RbLaCu2F8 [I422] by DFT (r2SCAN) => unit-cell volume 371.8 Å³, number of formula units Z 2
Fe$_4$NiRh$_3$ [I4/mmm, #139] by DFT (r2SCAN) => cell volume V (16 atoms) 207.8 Å³, volume per atom 12.99 Å³